{"compound": "rutile TiO2", "space_group": "P42/mnm", "method": "PBE+U", "volume of the conventional unit cell (6 atoms) [Å³]": 65.79, "volume per atom [Å³]": 10.97}
{"compound": "SnI4", "space_group": "P-43m", "method": "r2SCAN+D3(BJ)", "volume of the unit cell (Z = 1) [Å³]": 233.2}
{"compound": "Si2GeO6", "space_group": "#5", "method": "rigid-ion Morse (force field)", "unit cell volume [Å³]": 247.3, "number of formula units Z": 2}
{"compound": "Gd2Fe2I", "space_group": "#187", "method": "r2SCAN meta-GGA", "unit cell volume [Å³]": 125.6, "number of atoms in the cell": 5}
{"compound": "Lu3Co2Ge7", "space_group": "#65", "method": "r2SCAN meta-GGA", "cell volume V (24 atoms) [Å³]": 418.3, "volume per atom [Å³]": 17.43}
{"compound": "Tb5Ni2Sb", "space_group": "I4/mcm", "method": "r2SCAN+rVV10", "unit cell volume [Å³]": 765.4, "number of atoms in the cell": 32, "volume per atom [Å³]": 23.92}
{"compound": "B1 ZnO", "method": "HSE06+D3(BJ)", "cell volume (Z = 4) [Å³]": 76.01}
{"compound": "HfZrVS6", "space_group": "#146", "method": "rVV10", "cell volume (hexagonal axes) [Å³]": 572.9, "number of formula units Z": 3, "volume per atom [Å³]": 21.22}
{"compound": "BaSrZr2O6", "space_group": "#38", "method": "DFT (PBEsol)", "conventional cell volume (20 atoms) [Å³]": 287.4, "volume per atom [Å³]": 14.37}
{"compound": "GaBr2", "space_group": "#52", "method": "r2SCAN+rVV10", "unit cell volume [Å³]": 734.6, "number of atoms in the cell": 24}
{"compound": "Cs2MoTlF6", "space_group": "#225", "method": "PET-OMat-S (machine-learned potential)", "unit-cell volume [Å³]": 884.1, "number of formula units Z": 4, "volume per atom [Å³]": 22.10}
{"compound": "InGa2AlAs4", "space_group": "#160", "method": "PET-MAD-S 1.6 (machine-learned potential)", "unit cell volume (hexagonal axes) [Å³]": 581.4, "number of formula units Z": 3}
{"compound": "Ge", "method": "GFN1-xTB (tight binding)", "cell volume [Å³]": 195.0, "number of atoms in the cell": 8}
{"compound": "Mo2O3", "space_group": "#167", "method": "HSE06 hybrid DFT", "unit cell volume (hexagonal axes, Z = 6) [Å³]": 307.3}
{"compound": "Al6N5Sb", "space_group": "#8", "method": "DFT (PBE)", "cell volume V (Z = 2) [Å³]": 333.3, "volume per atom [Å³]": 13.89}
{"compound": "La3PtGa5", "space_group": "P-62m", "method": "r2SCAN meta-GGA", "unit-cell volume [Å³]": 203.4, "number of atoms in the cell": 9}
{"compound": "Ca3Y5P4", "space_group": "#166", "method": "r2SCAN meta-GGA", "cell volume (hexagonal axes) [Å³]": 1066, "number of formula units Z": 3, "volume per atom [Å³]": 29.60}
{"compound": "YBiTe3", "space_group": "R-3m", "method": "r2SCAN+rVV10", "unit-cell volume (hexagonal axes, 30 atoms) [Å³]": 1048, "volume per atom [Å³]": 34.95}
{"compound": "PaUTi", "space_group": "#187", "method": "r2SCAN meta-GGA", "unit cell volume [Å³]": 59.85, "number of formula units Z": 1}
{"compound": "ZrPdGe", "space_group": "#186", "method": "DFT (PBEsol)", "volume of the unit cell [Å³]": 103.7, "number of atoms in the cell": 6}
{"compound": "LuTa4Re3Os2", "space_group": "P4/mmm", "method": "r2SCAN meta-GGA", "volume of the unit cell [Å³]": 165.6, "number of formula units Z": 1, "volume per atom [Å³]": 16.56}
{"compound": "CuCNTe", "space_group": "#160", "method": "r2SCAN meta-GGA", "cell volume (hexagonal axes) [Å³]": 279.2, "number of formula units Z": 3}
{"compound": "Ni2PdO4", "space_group": "Cmmm", "method": "SevenNet-0 (machine-learned potential)", "remark": "not the ground state", "cell volume (14 atoms) [Å³]": 153.8}
{"compound": "Mo3Al5", "space_group": "#123", "method": "DFT (PBE)", "unit-cell volume (8 atoms) [Å³]": 122.6}
{"compound": "LiSc2Be3Si3", "space_group": "P63/mcm", "method": "r2SCAN meta-GGA", "unit-cell volume [Å³]": 261.5, "number of atoms in the cell": 18}
{"compound": "cubic perovskite SnHfO3", "method": "r2SCAN meta-GGA", "volume of the unit cell (Z = 1) [Å³]": 69.94}
{"compound": "NbWGe2Si2", "space_group": "Cmmm", "method": "LAK", "conventional cell volume (12 atoms) [Å³]": 181.1, "volume per atom [Å³]": 15.09}
{"compound": "Zr2Nb", "space_group": "#139", "method": "LAK", "cell volume V (Z = 2) [Å³]": 135.7, "volume per atom [Å³]": 22.62}
{"compound": "H2CoO2", "space_group": "#164", "method": "r2SCAN+rVV10", "volume of the conventional unit cell (5 atoms) [Å³]": 38.04}
{"compound": "CsLiCuBr4", "space_group": "#2", "method": "r2SCAN+rVV10", "conventional cell volume [Å³]": 417.1, "number of formula units Z": 2, "volume per atom [Å³]": 29.79}
{"compound": "WRu2Zn", "space_group": "#123", "method": "vdW-DF3-opt1", "volume of the unit cell (Z = 1) [Å³]": 56.08, "volume per atom [Å³]": 14.02}
{"compound": "Na", "space_group": "#223", "method": "DFT (PBE)", "unit cell volume (8 atoms) [Å³]": 299.3}